crystal & symmetry & system & method & median mean free path Λ of thermal energy carriers [nm] & median v_g of heat-carrying phonons [km/s] & median τ of heat-carrying phonons [ps] \\
\hline
scheelite WSrO₄ & - & at 600 K & DFT-r2SCAN & 8.7 & 2.2 & 3.6 \\
CrAlBiO₆ & P4₂nm, No. 102 & at 300 K & DFT-r2SCAN & 50 & 3.2 & 14 \\
A15 CoV₃ & - & at 600 K & DFT-r2SCAN & 32 & 2.4 & 14 \\
Cu2MgO4 & I41/amd & at 600 K & DFT-r2SCAN & 19 & 4.1 & 4.5 \\
NaIO₂F₂ & Cmcm, No. 63 & at 300 K & DFT-r2SCAN & 6.0 & 2.0 & 2.7 \\
alpha-AgSbS₂ & C2/c, No. 15 & at 300 K & DFT-r2SCAN & 22 & 1.3 & 13 \\
SrMn(SO4)2 & R-3 & at 300 K & r2SCAN+U & 5.9 & 2.5 & 2.1 \\
ZnIn2TeS3 & P2/m & at 600 K & r2SCAN+rVV10 & 32 & 1.8 & 17 \\
Ca₃NF₃ & Pm3̄m, No. 221 & at 600 K & DFT-r2SCAN & 13 & 3.9 & 3.9 \\
2H-SnS₂ & - & at 600 K & r2SCAN+rVV10 & 29 & 3.1 & 7.9 \\
MnSbO₄ & Cmmm, No. 65 & at 600 K & r2SCAN+U & 23 & 4.3 & 5.4 \\
InAgSiSe₄ & I4̄, No. 82 & at 300 K & r2SCAN+rVV10 & 49 & 1.5 & 28 \\